DFT results

[PW91] MgZnSSe (space group Pmm2), +1.6% biaxial strain in the (010) plane: electron band mass = 0.17 m₀
[r2SCAN+rVV10] CsNiI3 (space group P63/mmc): electron band mass = 3.52 m₀
[DFT (PBEsol)] sodium indate (space group R-3m), +1% uniaxial strain along [0001], other dimensions held: electron band mass = 0.27 m₀
[DFT-LDA] YGa5N6 (space group P3m1): electron band mass = 0.20 m₀
[r2SCAN meta-GGA] NaLaPdO3 (space group C2/m): electron band mass = 0.50 m₀
[r2SCAN+D3(BJ)] magnesium germanium nitride (space group P3m1): electron band mass = 0.16 m₀
[DFT (PBE)] diamond (carbon), +1% biaxial strain in the (001) plane: electron band mass = 0.42 m₀ [expt.: unstrained C (diamond, Fd-3m): electron mass = 0.386 m_e (single crystal, conductivity, time-resolved cyclotron resonance)]
[TASK] stishovite (silica), at 16 GPa: electron band mass = 0.50 m₀ [expt.: SiO2 (amorphous): electron mass = 0.5 m_e (film, tunnelling effective mass, thermally grown thin oxide, Fowler-Nordheim tunnelling)]
[DFT (PBEsol)] B2PSb (space group R3m), -1.5% uniaxial strain along [0001]: electron band mass = 0.32 m₀
[PBE+U] ordered ZnS0.5Te0.5 (space group R3m): electron band mass = 0.13 m₀
[DFT (PBEsol)] TlScSe2 (space group I4/mcm) (remark: doubtful): electron band mass = 0.40 m₀
[DFT (PBEsol)] c-boron phosphide, +3.38% shear strain between [110] and [001]: electron band mass = 0.32 m₀ [expt.: unstrained BP (zincblende, F-43m): electron mass = 0.67 m_e (300 K)]
[DFT-LDA] O3-lithium cobalt oxide, at 10 GPa: electron band mass = 1.60 m₀
[r2SCAN+rVV10] Tl3IBr2 (space group Cmcm): electron band mass = 0.34 m₀
[r2SCAN+D4] α-gallium germanium telluride: electron band mass = 0.19 m₀
[DFT (PBEsol)] beryllium sulfate (space group I-4), +2.4% biaxial strain in the (001) plane, other dimensions held: electron band mass = 0.62 m₀